- amorphous LaSiAlON (19.9 at.% La, 15.8 at.% Si, 4.9 at.% Al, 41 at.% O and 18.4 at.% N): r²SCAN (remark: a learned potential made the glass) form. energy -2.736 eV per atom
- P4/nmm PbClF(001) on P4mm PbTiO3(100): r2SCAN+rVV10 with HSE06 band edges hole barrier from PbClF into PbTiO3 -2.53 eV
- In3Pt12Cr (#123): r²SCAN Cr-projected spin moment magnitude from a calculation with spin-orbit coupling 2.98 μB
- Re2La3O9 (#2): r2SCAN shifted to the HSE06 gap calculated onset energy in excess of the band gap Eg 0.10 eV, photon energy hν at the 10 per micron onset of direct absorption 1.65 eV, linear absorption coefficient (direct transitions, 589 nm) 2.5 per μm, ideal solar cell efficiency η (thickness L = 0.5 μm, direct absorption) 27.4 %
- Tl2SnO3 (Pnma): r²SCAN K/G 1.87, P-wave velocity VP 2.91 km s⁻¹, vt 1.63 km s⁻¹, Debye-averaged speed of sound 1.81 km s⁻¹, ΘD 208 K, minimum lattice thermal conductivity κ_min 0.51 W m-1 K-1
- Cu4TeSe5 (#59): PBEsol+DMFT at 600 K with a fixed double counting relative DMFT spectral weight of the magnetic ions at the poorer gap edge (taken as 0 for no gap or a gap set by a wide band) 0.00 %
- CuHo2Ge6 (#38): r²SCAN N(EF) 0.21 per eV per atom
- ζ-divanadium pentoxide, for T = 300 K: r²SCAN κL 4.9 W m-1 K-1, lattice thermal conductivity κ_pure of isotopically pure material 4.9 W m-1 K-1, κph with boundary scattering for 100 nm grains 3.5 W m-1 K-1, thermal diffusivity α (lattice only) 2.1 mm²/s, constant-volume volumetric heat capacity ρc_v 2.38 MJ/(m³ K), specific-heat-weighted anharmonic phonon linewidth in percent of frequency 2.6 [measured: V2O5 (Pmmn): thermal conductivity = 4.4 W/(m K) (298 K)]
- InNa2O2F (#59): r²SCAN energy above the hull (EAH) 27 meV/atom, crystal binding energy relative to isolated atoms 4.06 eV per atom, D_calc 4.79 g/cm3
- Bi6IrRh (#2): r2SCAN+rVV10 volume-normalised absorption cross-section of a small spherical particle in water over 400–700 nm 12 μm²/μm³, volume-normalised absorption cross-section of a small spherical particle in water over 700–1350 nm 3.5 μm²/μm³
- Ti2GeC MAX phase (P63/mmc): PET-OMat-S (machine-learned potential) average volume per atom 13 Å^3/atom
- P6_3/mmc Ti2AlN(0001) deposited on P-3m1 HfS2(0001): r2SCAN+rVV10 (remark: this method failed a lab check: work of separation) ideal work of separation 2.36 J/m²
- GdO2H2Br (#11): r2SCAN+rVV10 energy above the hull (EAH) 0.0 meV/atom, crystal binding energy relative to isolated atoms 4.89 eV per atom, D_calc 5.93 g/cm3
- ZnPd2Ni4W (#115): MACE-MPA-0 (machine-learned potential) Hill shear modulus 78.85 GPa, VRH Young's modulus 206.4 GPa, C11 266.3 GPa, C12 157.7 GPa, C13 137.5 GPa, C33 229.2 GPa
- Pt3FeSc4 (#123): r²SCAN spectral reflectance R(λ) at 450 nm 38 %, spectral reflectance R(λ) at 550 nm 54 %, spectral reflectance R(λ) at 633 nm 60 %, spectral reflectance R(λ) at 650 nm 61 %
- RhNiLa (#187): r²SCAN avg. Im ε_inter for λ from 800 to 2500 nm 35
- Fm-3m Cs2TeCl6(100) deposited on I-4 Cu2ZnSnS4(001): r2SCAN+rVV10 ideal work of separation 0.390 J/m², shortest nearest-neighbor distance across the interface 2.36 Å, interface dipole -1.77 eV
- MnBiNaCl6 (#163): r2SCAN+U+rVV10 C11 47.3 GPa, C12 24.5 GPa, C13 17.0 GPa, C33 29.6 GPa, C44 11.4 GPa, C15 1.1 GPa
- GaPdTa (#107): r²SCAN formation energy from the elements -0.4 eV per atom
- Y4CON2 (#139), (101) facet, outermost layer YO, subsurface YN: r²SCAN work function φ 1.5 eV
- AgZn2AlSe4 (I-42m), neutral Zn vacancy, Zn-rich: r²SCAN defect formation energy 3.3 eV
- ZrRhCa2O6 (#14), for T = 600 K: r²SCAN κL 3.3 W m-1 K-1, lattice thermal conductivity κ_pure of isotopically pure material 3.3 W m-1 K-1, κph with boundary scattering for 100 nm grains 2.7 W m-1 K-1, thermal diffusivity α (lattice only) 1.0 mm²/s, constant-volume volumetric heat capacity ρc_v 3.22 MJ/(m³ K), specific-heat-weighted anharmonic phonon linewidth in percent of frequency 4.5
- C14H18Cu2N2O14 (#2): r2SCAN+rVV10 absolute value of the nuclear quadrupole coupling constant of copper 89.8 MHz, highest-frequency Cu NQR line 51.1 MHz
- Hg4Mg2Se5Te (#156), with the lattice vectors of Mg2Cd4Se5Te: PET-OMat-S (machine-learned potential) lowest Γ-point phonon frequency excluding acoustic modes (imaginary reported as negative) 15.52 cm^-1